crystal & symmetry & system & functional & remark & result & experiment \\
\hline
La2Pt3CuGe4 & P-4m2 & - & r2SCAN meta-GGA & - & ρ × λ (worst axis) 26.8 ×10⁻¹⁶ Ω m² & - \\
rock-salt sodium fluoride & - & - & optB86b-vdW & - & formation enthalpy -2.85 eV per atom & formation enthalpy = -573.6 kJ/mol (villiaumite, 298 K) \\
a-Al$_{0.54}$Hf$_{0.46}$O$_{1.73}$ & - & - & r²SCAN with HSE06's shift & a learned potential made the glass & calculated E$_{Tauc}$ 5.782 eV; n(633 nm) 1.905 & - \\
Zr4NiGe & I422 & - & r2SCAN meta-GGA & - & distance between the nearest nickel and germanium atoms 2.71 Å; distance between the nearest zirconium and nickel atoms 2.80 Å & - \\
Ca2Au3GaGe4 & P-4m2 & - & r2SCAN meta-GGA & - & C$_{abs}$/V of a small sphere in water (400–700 nm) 16 μm²/μm³; C$_{abs}$/V of a small sphere in water (700–1350 nm) 6.1 μm²/μm³ & - \\
AgAl$_2$S$_3$I & #8 & lattice parameters set to AgGa$_2$S$_3$I values & r2SCAN meta-GGA & - & softest optical mode frequency at q = 0 (negative if unstable) 29.50 1/cm & - \\
cubic perovskite rubidium cadmium fluoride(100) surface & - & CdF$_2$ termination above RbF and, on the other side, RbF termination above CdF$_2$ & r2SCAN meta-GGA & - & mean E$_{surf}$ 0.44 J m-2; lowest empty surface level below the bottom of the conduction band 0.45 eV; average tensile surface stress (τ$_{11}$ + τ$_{22}$)/2 0.9 N/m & - \\
Mn$_2$Pd$_3$Al & #10 & - & r2SCAN meta-GGA & - & Al quadrupolar coupling constant C$_Q$ (absolute value) 3.37 MHz; highest ν$_{NQR}$(Al) 1.01 MHz & - \\